{"formula": "Ni2NbIn", "sg": "Fm-3m", "xc": "DFT-r2SCAN", "permittivity at 633 nm (ε1)": 11, "permittivity at 633 nm (ε2)": 20}
{"formula": "CuCr2O5", "sg": "C2/c, no. 15", "xc": "r2SCAN+U", "elastic constant (C46) [GPa]": -14.2}